DFT results

Q: What does PBE give for Na (Im-3m)?
A: The volume of the unit cell (2 atoms) is 73.94 Å³ and the volume per atom is 36.97 Å³.

Task: estimate the r2SCAN+D3 result for Sc5Si3 (P63/mcm).
Answer: unit cell volume 308.6 Å³ and number of atoms in the cell 16

Q: What does r2SCAN give for TiMo2Pt (Ama2)?
A: The cell volume (16 atoms) is 248.8 Å³.

Task: estimate the r2SCAN result for Pd8TeSe2 (C2/m).
Answer: unit cell volume 363.4 Å³ and number of atoms in the cell 22

Task: estimate the HSE12 result for Cr2NiCu (P4/mmm) (remark: doubtful: it relaxed to a cell whose proportions differ from the given one's by over 8%).
Answer: conventional cell volume 53.98 Å³, number of atoms in the cell 4 and volume per atom 13.50 Å³

Task: estimate the HSE06 result for Pt4GeSi (P4mm).
Answer: unit-cell volume 92.02 Å³ and number of formula units Z 1

Task: estimate the r2SCAN+rVV10 result for SnIn2Se4 (R-3m) (remark: doubtful: two programs disagree under rev-vdW-DF2).
Answer: unit-cell volume (hexagonal axes, Z = 3) 545.8 Å³

Task: estimate the r2SCAN+D4 result for ulexite (NaCaB5O6(OH)6·5H2O).
Answer: unit cell volume (Z = 2) 660.0 Å³

Task: estimate the r2SCAN+rVV10 result for CdGe6Te7 (R3).
Answer: volume of the unit cell (hexagonal axes, Z = 3) 1142 Å³

Q: What does r2SCAN give for Ba3OsRu2Rh3P6 (F222)?
A: The unit cell volume (Z = 4) is 1199 Å³.

Q: What does PBEsol give for Ba2Pt3 (P-3m1)?
A: The cell volume is 165.7 Å³ and the number of formula units Z is 1.

Task: estimate the r2SCAN result for Ba3ZnGa2Al3 (P-62m).
Answer: unit cell volume (9 atoms) 270.4 Å³

Task: estimate the r2SCAN result for PbSrHf2O6 (Pmm2).
Answer: volume of the unit cell 141.7 Å³ and number of atoms in the cell 10

Q: What does BEEF-vdW give for Cs2CuAuC4 (P4/mmm)?
A: The volume of the conventional unit cell (8 atoms) is 244.3 Å³.

Q: What does PBEsol give for cupric oxide (P42/mmc)?
A: The unit-cell volume (4 atoms) is 42.60 Å³.

Task: estimate the rev-vdW-DF2 result for SrGaAlS4 (P4/nbm).
Answer: unit cell volume (Z = 2) 332.0 Å³